We ran GW (G0W0@r²SCAN) on Cu2FeSnSe4 in I-42m and found that its quasiparticle renormalization factor Z at the VBM is 0.59 and its Z(CBM) is 0.71. We ran r2SCAN on Cs2Sn2Br4ClI in Amm2 (remark: doubtful: the cell and its end members may not have kept one structure) and found that its ΔE_mix vs. Amm2 Cs2Sn2Cl5I and Amm2 Cs2Sn2Br5I is -0.865 meV/atom. We ran r2SCAN on La4Pd5Au2 in P2/m, #10 and found that its Drude plasma frequency is 2.79 eV, its Fermi velocity vF (rms) is 4.25 ×10⁵ m/s, its ρ0 × λ is 28.8 ×10⁻¹⁶ Ω m², its min. plasma freq. is 2.38 eV, its largest principal plasma frequency is 3.09 eV and its figure of merit ρλ along the optimal transport axis is 25.1 ×10⁻¹⁶ Ω m². We ran r2SCAN on Ta5Ge3 in I4/mcm, #140 and found that its Ead of H using r²SCAN is -1.08 eV and its r2SCAN adsorption energy of H relative to that of N is 1.55 eV. When CsLiHgF4 in P21/m, #11 is calculated with r²SCAN+SOC, the spin splitting ΔEVB is 0.00 meV, the linear spin-splitting coefficient for holes is 0.00 eV Å, the CB spin splitting is 0.00 meV and the coefficient α of the linear-in-k spin splitting in the conduction band is 0.00 eV Å. We ran r2SCAN on Ca4Au3As in I4/mmm, #139 and found that its resistivity–mean free path product along the worst axis is 18.6 ×10⁻¹⁶ Ω m². When BaAl3 in Cmcm (spin-orbit: if heavy) is calculated with anisotropic Eliashberg theory in r²SCAN, the anisotropic Eliashberg Tc (r2SCAN, with any spin-orbit correction) is 1.6 K. When VRh4Zn2Ge in P4/mmm, #123 is calculated with r2SCAN, the largest sphere-integrated spin magnetisation is 1.28 Bohr magnetons. We ran r²SCAN+rVV10 on zinc indium selenide in P3m1, #156 and found that its average electron effective mass is 0.10 m0. We ran r2SCAN on Mg5Zr4 in I4/mmm, #139 and found that its G-modulus is 35.2 GPa, its modulus of elasticity is 88.6 GPa, its Poisson's ratio is 0.26, its crystallographic density Dx is 3.94 g/cm^3, its inverse volume compressibility is 61.0 GPa and its universal elastic anisotropy index is 2.2. We ran r2SCAN on Ba4Ga2O7 in P21/c and found that its average Bader charge of Ba is 1.56 e, its average Bader charge of Ga is 1.82 e and its average Bader charge of O is -1.41 e. When Mg3Nb6O11 (01-11) in P-3m1, #164 (outermost layer half a layer of Mg, subsurface Nb4O5) is calculated with r2SCAN, the work function Φ is 3.18 eV.